{"compound": "In1 Ni2 Tb2", "space_group": "Cmmm, #65", "method": "r2SCAN meta-GGA", "avg. Bader vol. (Tb) [Å³]": 17.8, "avg. Bader vol. (Ni) [Å³]": 18.0, "avg. Bader vol. (In) [Å³]": 30.0}